Simulation summary

BiOF [#146]; r2SCAN meta-GGA; total magnetic moment per formula unit: 0.00 μB
Li2Ca [Fddd]; r2SCAN meta-GGA; total magnetic moment per formula unit: 0.00 μB
VSn₃S₇Se [#156]; sX-LDA (remark: another spin order may be lower); total magnetic moment per formula unit: 1.00 μB
1T-ZrSe2 [P-3m1]; r2SCAN meta-GGA; total magnetic moment per formula unit: 0.00 μB
Ca₃CoGe₅O₁₄ [#150]; r2SCAN meta-GGA (remark: another spin order may be lower); total magnetic moment per formula unit: 3.0 μB
SnIrBr5 [P21]; r2SCAN meta-GGA; total magnetic moment per formula unit: 0.00 μB
NaZr₂Te₃ [#160]; r2SCAN meta-GGA (remark: the magnetic order is undecided); total magnetic moment per formula unit: 0.32 μB
Ba16Te7SO40 [P-1]; r2SCANh; total magnetic moment per formula unit: 0.00 μB
Hf₄CrNi₃As₄ [#6]; r2SCAN meta-GGA (remark: the magnetic order is undecided); total magnetic moment per formula unit: 0.00 μB
AlCrO4F [P63/mmc]; r2SCAN+rVV10; total magnetic moment per formula unit: 0.00 μB
Mg(BF₄)I [#15]; r2SCAN meta-GGA; total magnetic moment per formula unit: 0.00 μB
Na₂LiSbSe₃ [#33]; r2SCAN+rVV10; total magnetic moment per formula unit: 0.00 μB
K2TiF6 [P63mc]; r2SCAN meta-GGA; total magnetic moment per formula unit: 0.00 μB
9R-BaRuO3 [R-3m]; HSE06 hybrid DFT; total magnetic moment per formula unit: 0.67 μB
NbNi [#166]; r2SCAN meta-GGA; total magnetic moment per formula unit: 0.3 μB
FePb₂ [#140]; PBEsol+SOC; total magnetic moment per formula unit: 2.37 μB
Ni6IrCo [P4/mmm]; r2SCAN-L (remark: another spin order may be lower); total magnetic moment per formula unit: 6.66 μB
α-MnBi; r2SCAN meta-GGA; total magnetic moment per formula unit: 3.9 μB
Rb₂Cu₃CoF₁₂ [#12]; r2SCAN+U; total magnetic moment per formula unit: 2.00 μB
AgCdSbSe₄ [#82]; r2SCAN+rVV10; total magnetic moment per formula unit: 0.00 μB
Zr₂WRe₃ [#194]; r2SCAN meta-GGA; total magnetic moment per formula unit: 0.00 μB
TmPS [#62]; r2SCAN meta-GGA (remark: 4f moments left out); total magnetic moment per formula unit: 0.00 μB
full-Heusler MnCo₂Al; HSE06 hybrid DFT; total magnetic moment per formula unit: 5.29 μB
HgCr₂S₄ [#227]; DFT-LDA; total magnetic moment per formula unit: 5.96 μB